First-principles data

r²SCAN predicts that Mg3ZnO4 (P4/mmm) has a Frohlich mass (hole) of 1.3 m_0 and a m_e* (Fröhlich model) of 0.35 m_0. PBEsol gives tetragonal Ge2 La1 Pd1 Si1 (#107) a lowest optical phonon frequency at Γ (imaginary shown as negative) of 98.83 cm-1, a phonon contribution to the basal-plane electrical resistivity at 300 K of 12.29 uOhm cm, a c-axis ρ_e-ph at 300 K of 40.08 uOhm cm, a λ_ep of 0.313 and an electron mean free path at 300 K of 11.79 nm. r²SCAN gives orthorhombic Mn1 Si2 Y1 (#63) a stiffness matrix element C11 of 196 GPa, a stiffness matrix element C12 of 55.9 GPa, a stiffness matrix element C13 of 88.5 GPa, a stiffness matrix element C22 of 222 GPa, a stiffness matrix element C23 of 92.5 GPa and a stiffness matrix element C33 of 196 GPa. r²SCAN predicts that orthorhombic La3 Pd1 (#62) has an optical dielectric constant (real part, 633 nm) of -13 and an imaginary part of the dielectric function at 633 nm of 17. PET-OMAD-S (machine-learned potential) gives rhombohedral S4 Se1 Sn5 (#166) a polycrystalline shear modulus in the Voigt-Reuss-Hill approximation of 24.74 GPa, a modulus of elasticity (Hill average) of 65.18 GPa, a stiffness matrix element C11 of 92.54 GPa, a stiffness matrix element C12 of 34.88 GPa, a stiffness matrix element C13 of 51.58 GPa and a stiffness matrix element C33 of 73.92 GPa. r²SCAN gives rhombohedral Al2 P1 Sb1 (#160) ((10-10) biaxial strain, ε = -1.5%) a computed bandgap of 0.64 eV. r²SCAN+U+rVV10 gives monoclinic Cl4 Fe1 K1 Li1 (#4) an E_hull of 67 meV atom⁻¹ and a density of 2.54 g/cc. r²SCAN predicts that La2GaAlO6 (C2/m) has an E_hull of 4 meV atom⁻¹, a cohesive energy (E_coh) of 6.42 eV per atom and a density of 6.89 g/cc. HSE06 + spin-orbit coupling predicts that holes in corundum-type In2O3 (R-3c) has a maximum PF/τ at 300 K of 38 ×10¹⁰ W/(m K² s), a maximum PF/τ at 600 K of 49 ×10¹⁰ W/(m K² s) and a maximum PF/τ at 900 K of 54 ×10¹⁰ W/(m K² s). r²SCAN predicts that CaGeF6 (R-3) has a lowest optical phonon frequency at Γ (imaginary shown as negative) of 96.53 cm-1, a mean clamped-ion dielectric constant of 1.971, an isotropically averaged refractive index n(λ → ∞) of 1.404 and an optical birefringence (extraordinary minus ordinary) of 0.007. r²SCAN+rVV10 predicts that R-3c Zr3O(0001) on P4/nmm ThOTe(001) (remark: this method failed a lab check: work of separation) has a W_sep of 1.95 J/m2. r²SCAN predicts that a (010)-oriented monoclinic Bi4 Ca1 Y3 surface (#13) (8.8 Å slab) has a γ_surf of 0.76 J/m2. PET-MAD-S 1.6 (machine-learned potential) gives tetragonal Mg1 Sr1 Zn3 (#119) a polycrystalline shear modulus in the Voigt-Reuss-Hill approximation of 14.56 GPa, a modulus of elasticity (Hill average) of 39.16 GPa, a stiffness matrix element C11 of 47.32 GPa, a stiffness matrix element C12 of 38.46 GPa, a stiffness matrix element C13 of 38.16 GPa and a stiffness matrix element C33 of 55.34 GPa. HSE06 gives a (001)-oriented monoclinic Ag1 Br1 H3 N1 surface (#11) (outermost layer H, subsurface 2 H, from the bulk band edges) a surface EA of 2.07 eV. HSE06 predicts that orthorhombic F1 H1 Mg1 (#31) has a computed minimum direct band gap of 6.348 eV and an optical transition energy (median) of 10.54 eV. r²SCAN shifted to the HSE06 gap predicts that rhombohedral F7 Ge1 Rb3 (#166) has an ordinary refractive index at 589 nm of 1.41 and a refractive index n_c at 589 nm of 1.42.